Computed values

We ran GGA-PBEsol on Fe6Co2NiSi3 (Imm2) and found that its energy of mixing ΔE_mix (reference states: Fe₂CoSi and Fe₂NiSi, both in space group F4̄3m) is -1.442 meV/atom, its polycrystalline Poisson's ratio ν (Hill average) is 0.315, its polycrystalline longitudinal elastic wave velocity vl is 6.842 km/s, its transverse elastic wave velocity in the polycrystal is 3.554 km/s and its Debye temperature from elastic constants is 537.8 K.